First-principles data

At the an estimate of Ce³⁺'s light (r2SCAN+U ΔSCF and a learned potential's force constants) level, monoclinic Li3LuBr6 (C2) shows an estimated ΔE_Stokes(Ce³⁺) of 0.10 eV and an estimated bandwidth of each component of the Ce³⁺ emission doublet at 300 K of 120 meV.
At the r2SCAN+rVV10 level, the (101) facet of tetragonal tellurium dioxide (TeO2) (I-42d) shows an E_vac − E_VBM of 5.2 eV.
At the r2SCAN+rVV10 with HSE06 band edges level, Ge substituting for As (GeAs) in monoclinic arsenic selenide (site 4e at 0.37 0.2 0.76, in the growth that favours it most) shows an E_f(q = +1, EF = E_VBM) of 0.22 eV, an E_f(q = 0, EF = E_VBM) of 0.92 eV and an E_f(q = -1, EF = E_VBM) of 1.65 eV.
At the DFT-r2SCAN level, TaNb3Mn4 (P4/mmm) shows an interband ε2 at 3 eV of 29 and an interband ε2 at 5 eV of 19.
According to DFT-HSE06, trigonal LaCoTeO6 (P312) has a computed Eg^dir of 4.49 eV and a bandgap calculated with spin–orbit coupling (SOC) of 4.48 eV.
At the DFT-r2SCAN level, Ba2CaMg3Sn4 (P-4m2) shows a nearest-neighbour Mg–Sn distance of 2.80 Å, a nearest-neighbour Ca–Sn distance of 3.08 Å and a nearest-neighbour Ba–Mg distance of 3.77 Å.
At the DFT-r2SCAN level, V3Al (P4/mmm) shows an interband ε2 at 3 eV of 19 and an interband ε2 at 5 eV of 8.2.
At the PET-OMat-S (machine-learned potential) level, monoclinic TaWZr2C4 (P2/m) shows a bulk modulus B of 270 GPa.